First-principles data

In₂Cu₉La₃ (Immm)
functional: r2SCAN meta-GGA
unscreened plasma energy of the conduction electrons: 3.44 eV
smallest principal value of unscreened ħω_p: 3.20 eV
energy of the lowest plasmon mode: 12.33 eV
LSPR quality factor −ε′/ε″ (λ = 633 nm): 0.48
absorptance averaged over the solar spectrum in the opaque limit: 36 %
visible light transmission (VLT) through a 10 nm film: 28 %

Sc2Pd5Al (Pbam)
functional: r2SCAN meta-GGA
ε2^inter(0.5 eV): 51
ε2^inter(0.75 eV): 24
ε2^inter(1 eV): 27
ε2^inter(1.25 eV): 32
ε2^inter(1.5 eV): 25
ε2^inter(2 eV): 25

La5S7 (C2/m)
functional: r2SCAN+rVV10
plasma frequency ωp: 1.85 eV
rms band velocity at the Fermi level: 4.87 ×10⁵ m/s
resistivity–mean free path product (ρλ): 71.3 ×10⁻¹⁶ Ω m²
minimum plasma frequency: 0.88 eV
maximum Drude plasma frequency: 2.76 eV
best-axis ρλ: 33.6 ×10⁻¹⁶ Ω m²

CaZr2TeO8 (Cmmm), Sb on Te's site
functional: r2SCAN with HSE06 band edges
remark: further charges may be stable
acceptor ionization energy (0/-): 0.94 eV
(0/-) acceptor level below the conduction band: 3.00 eV